DFT results

Within GW (G0W0@r2SCAN), cubic Ba₂BiSbO₆ in Fm3̄m is found to have a calculated smallest direct gap of 4.47 eV, a QP weight at the VBM of 0.78, a renormalisation factor Z at the conduction-band minimum of 0.82, a calculated band gap in the presence of spin-orbit coupling of 2.89 eV and a calculated lowest direct bandgap including spin-orbit interaction of 4.20 eV.
K2MnCl4Br2 in I4/mmm was studied in HSE06, where its calculated band gap equals 1.35 eV.
Within r²SCAN, monoclinic BaSeO₄ (barium selenate) in P2₁/c is found to have a b-axis electron effective mass of 0.53 m0, an electron effective mass along a direction 6° from the reciprocal axis c* of 0.58 m0 and an effective mass mn* for electrons 6° away from the a axis of 0.64 m0.
tetragonal Fe₃Ge in I4/mmm was studied in r2SCAN with spin-orbit coupling, self-consistent, where its K (self-consistent r2SCAN+SOC) equals -3.30 MJ/m³ and its E_MCA per magnetic atom (self-consistent r2SCAN+SOC) equals -0.339 meV.
The 119Sn Mössbauer spectrum of CoPdSn4 in R-3m was studied in r²SCAN, where its ⟨δ⟩ relative to CaSnO₃ or SnO₂ equals 1.93 mm/s.
orthorhombic CaLa₄P₅ in Immm was studied in r2SCAN+rVV10, where its La 5d PDOS per atom integrated over occupied states equals 2.0, its La 4f PDOS per atom integrated over occupied states equals 0.2, its occupied La 4f band center relative to the Fermi level equals -0.76 eV, its P 3p PDOS per atom integrated over occupied states equals 4.0 and its occupied P 3p band center relative to the Fermi level equals -1.07 eV.
Within r2SCAN+rVV10, F-43m CdS(100) on F-43m CuBr(100), fit 2 is found to have an interfacial separation energy per unit area of 1.54 J m-2, a distance between the closest film and substrate atoms of 2.18 Å and an interface dipole of 0.15 eV.
Rh2Ir3S8 in C2/m was studied in r²SCAN, where its Fermi-level density of states equals 0.47 per eV per atom.
alpha-Sr₂GeN₂ was studied in r²SCAN, where its Sr 4d partial density of states at the Fermi level per eV per Sr atom equals 0.015, its Ge 4s partial density of states at the Fermi level per eV per Ge atom equals 0.010, its Ge 4p partial density of states at the Fermi level per eV per Ge atom equals 0.040 and its N 2p partial density of states at the Fermi level per eV per N atom equals 0.034.
tetragonal CaAlSi in I4₁md was studied in r²SCAN, where its average Bader volume per Ca atom equals 14.5 Å^3, its average Bader volume per Al atom equals 14.5 Å^3 and its average Bader volume per Si atom equals 37.1 Å^3.
tetragonal La₂CoNi₃Si₄ in P4̄m2 was studied in r²SCAN, where its (ρλ)_max (worst transport axis) equals 13.7 ×10⁻¹⁶ Ω m² and its current spin polarisation P equals 33 %.
Within r²SCAN, orthorhombic La₂YPt in Pnma is found to have a first-neighbor distance r(Y–Pt) of 2.85 Å and a first-neighbor distance r(La–Pt) of 3.00 Å.